{"compound": "Y8P3I8", "space_group": "R-3m", "method": "PBE", "cell volume (hexagonal axes) [Å³]": 1995, "number of atoms in the cell": 57}
{"compound": "ZrSn3Se2S6", "space_group": "C2/m", "method": "PET-MAD-S 1.6+D3(BJ) (machine-learned potential)", "unit cell volume (24 atoms) [Å³]": 569.9}